Rb2MnSe3 (space group Cmcm) was studied in hybrid DFT (HSE06), where its calculated Eg (one spin channel) equals 2.45 eV.

monoclinic Tl3Pb2Br8 (space group C2/m) was studied in hybrid DFT (HSE06), where its calculated Eg (one spin channel) equals 2.76 eV.